## Au₁₁InY (No. 12)
DFT (r2SCAN) results
hull distance: 78 meV/atom
atomisation energy per atom: 3.60 eV per atom
total DOS at the Fermi energy: 0.32 per eV per atom
Sommerfeld parameter γ from the bare DOS at E_F: 9.8 mJ/(mol K²)
crystallographic density D_x: 15.64 g/cc
formation energy per atom including spin-orbit coupling: -0.210 eV per atom

## In₂Pd₃Pt₄ (No. 12)
DFT (r2SCAN) results
hull distance: 18 meV/atom
atomisation energy per atom: 4.83 eV per atom
total DOS at the Fermi energy: 0.51 per eV per atom
Sommerfeld parameter γ from the bare DOS at E_F: 10.89 mJ/(mol K²)
crystallographic density D_x: 15.34 g/cc
formation energy per atom including spin-orbit coupling: -0.385 eV per atom

## PuNi3-type Ir₃Nd
DFT (r2SCAN) results
remark: 4f levels left out
hull distance: 0.0 meV/atom
total DOS at the Fermi energy: 0.84 per eV per atom
Sommerfeld parameter γ from the bare DOS at E_F: 7.88 mJ/(mol K²)
crystallographic density D_x: 16.47 g/cc
formation energy per atom including spin-orbit coupling: -0.603 eV per atom

## Ru3Zn (P-6m2)
DFT (r2SCAN) results
hull distance: 37 meV/atom
atomisation energy per atom: 5.11 eV per atom
total DOS at the Fermi energy: 0.50 per eV per atom
Sommerfeld parameter γ from the bare DOS at E_F: 4.76 mJ/(mol K²)
crystallographic density D_x: 11.27 g/cc

## FeRu₂Zr₃ (No. 123)
DFT (r2SCAN) results
hull distance: 37 meV/atom
atomisation energy per atom: 6.21 eV per atom
total DOS at the Fermi energy: 0.32 per eV per atom
Sommerfeld parameter γ from the bare DOS at E_F: 4.56 mJ/(mol K²)
crystallographic density D_x: 8.67 g/cc

## YZr3 (Pmmn)
DFT (r2SCAN) results
hull distance: 77 meV/atom
atomisation energy per atom: 5.22 eV per atom
total DOS at the Fermi energy: 0.74 per eV per atom
Sommerfeld parameter γ from the bare DOS at E_F: 7.00 mJ/(mol K²)
crystallographic density D_x: 5.94 g/cc

## GaPd₂Sc₃ (No. 123)
DFT (r2SCAN) results
hull distance: 4 meV/atom
atomisation energy per atom: 4.68 eV per atom
total DOS at the Fermi energy: 0.63 per eV per atom
Sommerfeld parameter γ from the bare DOS at E_F: 8.94 mJ/(mol K²)
crystallographic density D_x: 6.36 g/cc

## Ba₄In₅Sr (No. 123)
DFT (r2SCAN) results
hull distance: 43 meV/atom
atomisation energy per atom: 2.73 eV per atom
total DOS at the Fermi energy: 0.11 per eV per atom
Sommerfeld parameter γ from the bare DOS at E_F: 2.6 mJ/(mol K²)
crystallographic density D_x: 5.27 g/cc

## Mn₃O₁₂Ra₄Y (No. 166)
r2SCAN+U results
hull distance: 5 meV/atom
total DOS at the Fermi energy: 0.60 per eV per atom
Sommerfeld parameter γ from the bare DOS at E_F: 28.2 mJ/(mol K²)
crystallographic density D_x: 7.75 g/cc
formation energy per atom including spin-orbit coupling: -2.647 eV per atom

## Br₈In₂TlU (No. 10)
r2SCAN+rVV10 results
hull distance: 139 meV/atom
atomisation energy per atom: 3.21 eV per atom
total DOS at the Fermi energy: 0.40 per eV per atom
Sommerfeld parameter γ from the bare DOS at E_F: 11.4 mJ/(mol K²)
crystallographic density D_x: 5.00 g/cc
formation energy per atom including spin-orbit coupling: -1.065 eV per atom

## NbPd₂Ti₃ (No. 123)
DFT (r2SCAN) results
hull distance: 54 meV/atom
atomisation energy per atom: 5.14 eV per atom
total DOS at the Fermi energy: 1.16 per eV per atom
Sommerfeld parameter γ from the bare DOS at E_F: 16.38 mJ/(mol K²)
crystallographic density D_x: 7.70 g/cc

## Ge₂PdYZn (No. 119)
DFT (r2SCAN) results
hull distance: 0.0 meV/atom
atomisation energy per atom: 4.18 eV per atom
total DOS at the Fermi energy: 0.20 per eV per atom
Sommerfeld parameter γ from the bare DOS at E_F: 2.30 mJ/(mol K²)
crystallographic density D_x: 7.50 g/cc